Simulation summary

compound; space group; case; method; remark; result
As₆O₁₃; P2₁/m; -; r²SCAN; -; "energy above hull 166 meV/atom; cohesive energy 3.91 eV/atom; density 5.06 g/cm³"
La₈Ag₂Al; C2/m; -; r²SCAN; -; bulk modulus 35 GPa
Li₄Be₃O₅; C2; (110)-oriented surface; r²SCAN; -; surface energy 0.88 J/m²
K2MoO2S2; C2/c; at 300 K; r2SCAN+rVV10; -; "lattice thermal conductivity 1.0 W/(m K); isotopically pure lattice thermal conductivity 1.1 W/(m K); lattice thermal conductivity in 100 nm grains 0.92 W/(m K); lattice thermal diffusivity 0.66 mm²/s; isochoric heat capacity 1.58 MJ/(m³ K); heat capacity weighted anharmonic linewidth percent of frequency 4.3"
Ru₃IrNiAl₅; P4mm; -; SevenNet-l3i5 (machine-learned potential); -; "shear modulus (Hill average) 59.71 GPa; Young's modulus (Hill average) 162.9 GPa; elastic constant C11 312.2 GPa; elastic constant C12 151.0 GPa; elastic constant C13 148.8 GPa; elastic constant C33 285.3 GPa"
CdMg₅SSe₅; P3m1; -; GGA-PBEsol; -; bulk modulus 50 GPa
PtPdV₆Si₄; Pm; -; GGA-PBEsol; -; density of states within about 0.4 eV of the Fermi level 0.747 states/eV per atom
HfLi₂Ag₂Hg; Cm; -; HSE; -; volume 18.2 Å³ per atom
HfZrO4; Pc; Al on Zr's site next to W on Hf's site, an ordered alloy; r²SCAN; some electrons of Al_Zr–W_Hf(-4) may be the host's own; transition level above valence band (-3/-4) 4.36 eV
Tl₂SrZrSe₄; P2/m; -; r2SCAN+rVV10; -; distance to the next valence band 1.01 eV
Lu₂PoO₂; I4/mmm; -; r²SCAN; -; "nearest neighbours (Lu–O) 2.20 Å; nearest neighbours (Lu–Po) 3.44 Å"
Zr5Ga2C3; R-3m; (01-15) surface; GGA-PBEsol; -; surface energy 2.05 J/m²
hexaiodobenzene (C₆I₆); -; -2.25% biaxial strain in the (001) plane; r2SCAN+D3(BJ)-ATM; -; "hole mass (harmonic mean over directions) 1.136 m_e; energy relative to the unstrained cell 2.368 meV/atom; mean in-plane stress, positive in tension -0.720 GPa"
Bi₃Mn₂Sb₃O₁₄; R3̄m; (011̄2)-oriented surface, half a plane of Bi₂Sb₂ termination above O; r2SCAN+U; -; "outer atoms move out from slab middle (Bi) -0.43 Å; outer atoms move out from slab middle (Sb) -0.24 Å"
ZrIrSi; Pnma; -; GGA-PBEsol; -; "density of states within about 0.4 eV of the Fermi level 0.531 states/eV per atom; shear modulus (Hill average) 119.2 GPa; Young's modulus (Hill average) 302.5 GPa; Poisson's ratio (Hill average) 0.269; longitudinal speed of sound in a polycrystal 5.875 km/s; transverse speed of sound in a polycrystal 3.302 km/s"
ZrNbAlC; P-6m2; -; GGA-PBEsol; -; lowest optical phonon at the zone centre (negative if imaginary) 76.58 cm⁻¹